Calculations on Bi2Se2S (R3m) (at 300 K) with r2SCAN+rVV10 yield a κ-weighted median phonon group velocity for transport along the least conductive direction of 1.1 km s⁻¹ and a median phonon scattering time for heat-carrying modes in the direction of poorest heat conduction of 95 ps.

Calculations on W2BaO6 (C2/m) (at 300 K) with r2SCAN+U yield a median speed of the phonons responsible for heat conduction along the easiest heat-flow direction of 1.9 km s⁻¹ and a median heat-carrier lifetime in the most thermally conductive direction of 6.1 ps.

With r2SCAN+rVV10, we obtain for chromium antimony trisulfide (Pnma) (at 600 K) a κ-weighted median phonon group velocity for transport along the least conductive direction of 1.6 km s⁻¹ and a median phonon scattering time for heat-carrying modes in the direction of poorest heat conduction of 11 ps.

With r2SCAN+U, we obtain for Ga2Mn3O8 (C2/m) (at 600 K) a median speed of the phonons responsible for heat conduction along the easiest heat-flow direction of 3.0 km s⁻¹ and a median heat-carrier lifetime in the most thermally conductive direction of 5.0 ps.

Calculations on SrZr4(PO4)6 (R-3) (at 300 K) with r2SCAN yield a median velocity of the phonons responsible for heat conduction of 2.0 km s⁻¹.

Calculations on Cr3KS5 (C2/m) (at 600 K) with r2SCAN yield a median speed of the phonons responsible for heat conduction along the easiest heat-flow direction of 2.2 km s⁻¹ and a median heat-carrier lifetime in the most thermally conductive direction of 2.9 ps.

With r2SCAN, we obtain for In2Ra3O5Cl2 (I4/mmm) (at 300 K) a median speed of the phonons responsible for heat conduction along the easiest heat-flow direction of 1.8 km s⁻¹ and a median heat-carrier lifetime in the most thermally conductive direction of 9.3 ps.

With r2SCAN+rVV10, we obtain for WTeSe (P-3m1) (at 300 K) a κ-weighted median phonon group velocity for transport along the least conductive direction of 1.3 km s⁻¹ and a median phonon scattering time for heat-carrying modes in the direction of poorest heat conduction of 200 ps.

With r2SCAN+rVV10, we obtain for BiZnSr2P (P21/m) (at 300 K) a median speed of the phonons responsible for heat conduction along the easiest heat-flow direction of 1.5 km s⁻¹ and a median heat-carrier lifetime in the most thermally conductive direction of 13 ps.

Calculations on Ca3SnSe4 (P4/mmm) (at 300 K) with r2SCAN+rVV10 yield a κ-weighted median phonon group velocity for transport along the least conductive direction of 1.8 km s⁻¹ and a median phonon scattering time for heat-carrying modes in the direction of poorest heat conduction of 7.0 ps.

With r2SCAN, we obtain for Lu2CuS2O14Te2 (P-1) (at 300 K) a median speed of the phonons responsible for heat conduction along the easiest heat-flow direction of 2.0 km s⁻¹ and a median heat-carrier lifetime in the most thermally conductive direction of 9.3 ps.

With r2SCAN, we obtain for copper selenate (P-1) (at 300 K) a median velocity of the phonons responsible for heat conduction of 2.4 km s⁻¹.

Calculations on Cu2YKO4 (P4/mmm) (at 300 K) with r2SCAN yield a κ-weighted median phonon group velocity for transport along the least conductive direction of 1.6 km s⁻¹ and a median phonon scattering time for heat-carrying modes in the direction of poorest heat conduction of 7.5 ps.

With r2SCAN, we obtain for PtRb2C2 (P-3m1) (at 600 K) a median speed of the phonons responsible for heat conduction along the easiest heat-flow direction of 6.2 km s⁻¹ and a median heat-carrier lifetime in the most thermally conductive direction of 1.1 ps.

With r2SCAN, we obtain for rubidium uranate (I4/mmm) (at 600 K) a κ-weighted median phonon group velocity for transport along the least conductive direction of 2.3 km s⁻¹ and a median phonon scattering time for heat-carrying modes in the direction of poorest heat conduction of 2.6 ps.

With r2SCAN+rVV10, we obtain for Sn2Se3S (Pm) (at 300 K) a κ-weighted median phonon group velocity for transport along the least conductive direction of 1.2 km s⁻¹ and a median phonon scattering time for heat-carrying modes in the direction of poorest heat conduction of 73 ps.

With r2SCAN, we obtain for La2O2(CN2) (P-3m1) (at 300 K) a median speed of the phonons responsible for heat conduction along the easiest heat-flow direction of 2.3 km s⁻¹ and a median heat-carrier lifetime in the most thermally conductive direction of 9.4 ps.

With r2SCAN, we obtain for Zr(PO4)F (C2/c) (at 600 K) a κ-weighted median phonon group velocity for transport along the least conductive direction of 1.6 km s⁻¹ and a median phonon scattering time for heat-carrying modes in the direction of poorest heat conduction of 2.1 ps.

Calculations on RbVS2O8 (R-3) (at 600 K) with r2SCAN+U yield a median speed of the phonons responsible for heat conduction along the easiest heat-flow direction of 2.1 km s⁻¹ and a median heat-carrier lifetime in the most thermally conductive direction of 0.72 ps.

Calculations on BaNaP3O9 (P212121) (at 600 K) with r2SCAN yield a median velocity of the phonons responsible for heat conduction of 2.2 km s⁻¹.

With r2SCAN, we obtain for GaBaGeH (P3m1) (at 600 K) a median velocity of the phonons responsible for heat conduction of 2.1 km s⁻¹.

With r2SCAN, we obtain for PrZnSbO (P4/nmm) (at 300 K) a κ-weighted median phonon group velocity for transport along the least conductive direction of 1.4 km s⁻¹ and a median phonon scattering time for heat-carrying modes in the direction of poorest heat conduction of 29 ps.

With r2SCAN+rVV10, we obtain for Al2EuSe4 (Cccm) (at 300 K) a median speed of the phonons responsible for heat conduction along the easiest heat-flow direction of 1.5 km s⁻¹ and a median heat-carrier lifetime in the most thermally conductive direction of 8.0 ps.

With r2SCAN, we obtain for K3VO(CO3)(O2)2 (Cm) (at 300 K) a median velocity of the phonons responsible for heat conduction of 2.3 km s⁻¹.

With r2SCAN+rVV10, we obtain for gamma-InSe (R3m) (at 600 K) a κ-weighted median phonon group velocity for transport along the least conductive direction of 0.95 km s⁻¹ and a median phonon scattering time for heat-carrying modes in the direction of poorest heat conduction of 33 ps.

Calculations on TeO2 (P-1) (at 300 K) with r2SCAN+rVV10 yield a median speed of the phonons responsible for heat conduction along the easiest heat-flow direction of 1.8 km s⁻¹ and a median heat-carrier lifetime in the most thermally conductive direction of 9.3 ps.

Calculations on FeMgSiO4 (Pnma) (at 300 K) with r2SCAN+U yield a median speed of the phonons responsible for heat conduction along the easiest heat-flow direction of 3.0 km s⁻¹ and a median heat-carrier lifetime in the most thermally conductive direction of 4.8 ps.